Calculations on intermetallic Rh₅CuAl₆ [Cmmm] with HSE12 yield a cell volume V of 313.3 Å³ and a number of atoms in the cell of 24.

With r2SCAN+rVV10, we obtain for CaPb₂SnTe₄ (calcium lead tin telluride) [P4/mmm] a cell volume V of 265.9 Å³ and a number of formula units Z of 1.

Calculations on alpha-PbO2-type SnO2 [Pbcn] with r2SCAN+rVV10 yield a cell volume V of 141.2 Å³, a number of formula units Z of 4 and a volume per atom of 11.77 Å³.

With DFT-PBE, we obtain for ISSm [R3̄m] a cell volume V (hexagonal axes, Z = 6) of 652.0 Å³ and a volume per atom of 36.22 Å³.

Calculations on Co₂NiBeB₂ (cobalt nickel beryllium boride) [Cmcm] with DFT-r2SCAN yield a cell volume V (Z = 4) of 188.9 Å³.

With MACE-MPA-0 (machine-learned potential), we obtain for Ba₂SrInC (barium strontium indium carbide) [P4/mmm] a cell volume V (5 atoms) of 175.3 Å³.

With r2SCAN+rVV10, we obtain for Cl₅Cs₂FSi [I4mm] a cell volume V (18 atoms) of 500.0 Å³.

Calculations on N₂SiSr [I4̄2d] with DFT-r2SCAN yield a cell volume V of 210.1 Å³ and a number of atoms in the cell of 16.

With DFT-PBEsol, we obtain for Pt6Ni5Zn [Immm] a cell volume V (24 atoms) of 312.6 Å³.

With DFT (LDA), we obtain for AlAs₃In₃Sb [Pmm2] a cell volume V of 220.2 Å³, a number of formula units Z of 1 and a volume per atom of 27.52 Å³.

With vdW-DF3-opt1, we obtain for AgBSe2 [C2/c] a cell volume V (Z = 4) of 320.0 Å³.

Calculations on FNSn₂Sr₆ [Fm3̄m] with r2SCAN+rVV10 yield a cell volume V of 1119 Å³ and a number of atoms in the cell of 40.

With PBE+D3(BJ), we obtain for Sb₃ScSe₃Te₃ [Cm] a cell volume V (Z = 2) of 569.3 Å³.

With RPBE, we obtain for LiAlO2 [P41212] a cell volume V of 177.6 Å³, a number of atoms in the cell of 16 and a volume per atom of 11.10 Å³.

Calculations on Co₂I₂O₅Sr₃ [C2/m] with DFT-r2SCAN yield a cell volume V of 903.4 Å³ and a number of atoms in the cell of 48.

Calculations on wurtzite-stannite Ag₂GeHgS₄ with DFT-PBEsol yield a cell volume V of 358.3 Å³, a number of atoms in the cell of 16 and a volume per atom of 22.40 Å³.

Calculations on intermetallic LaAl [Cmcm] with vdW-DF2 yield a cell volume V (16 atoms) of 452.8 Å³.

With DFT-r2SCAN, we obtain for InAlSb₂ (indium aluminum antimonide) [Cmmm] a cell volume V of 212.7 Å³ and a number of formula units Z of 2.

With HSE12s, we obtain for delafossite CoO₂Pd a cell volume V (hexagonal axes) of 120.6 Å³ and a number of atoms in the cell of 12.

With DFT-PBEsol, we obtain for Ba₂In₂O₅ (barium indium oxide) [Ima2] a cell volume V of 604.8 Å³ and a number of formula units Z of 4.

With DFT-r2SCAN, we obtain for BeMgSn₂Sb₄ (beryllium magnesium tin antimonide) [I4̄2m] a cell volume V of 499.9 Å³ and a number of atoms in the cell of 16.

With rigid-ion Morse (force field), we obtain for ZrO2 [Pbcn] a cell volume V (12 atoms) of 151.6 Å³.

With vdW-DF-C09, we obtain for ordered Ga₀.₇₅Al₀.₂₅P₀.₅As₀.₅ [Cm] a cell volume V of 352.1 Å³ and a number of atoms in the cell of 16.

With DFT-r2SCAN, we obtain for CoHf₆N₄ (cobalt hafnium nitride) [Cmcm] a cell volume V of 587.0 Å³ and a number of formula units Z of 4.

With r2SCAN+rVV10, we obtain for Mg2In2SeS4 [P-3m1] a cell volume V (9 atoms) of 205.8 Å³ and a volume per atom of 22.87 Å³.

Calculations on LiCuBi₂O₆ (lithium copper bismuth oxide) [R32] with DFT-PBE yield a cell volume V (hexagonal axes, Z = 3) of 392.2 Å³ and a volume per atom of 13.07 Å³.

Calculations on bcc Pd with PW91 yield a cell volume V of 30.86 Å³ and a number of atoms in the cell of 2.

With DFT-PBE, we obtain for HgMnSe₂ (mercury manganese selenide) [R3m] (remark: doubtful) a cell volume V (hexagonal axes) of 336.9 Å³, a number of formula units Z of 3 and a volume per atom of 28.07 Å³.

Calculations on intermetallic TaPt₇ [C2/m] with EAM (force field) yield a cell volume V of 246.6 Å³ and a number of atoms in the cell of 16.

With rev-vdW-DF2, we obtain for Bi₂Br₂IPTe₃ [Cm] a cell volume V (18 atoms) of 613.8 Å³.

With DFT-r2SCAN, we obtain for Al₃As₂InN₂ [Cm] a cell volume V of 277.0 Å³, a number of formula units Z of 2 and a volume per atom of 17.31 Å³.

With DFT-r2SCAN, we obtain for C₃N₂NbZr₄ [R3̄m] a cell volume V (hexagonal axes, 30 atoms) of 369.1 Å³.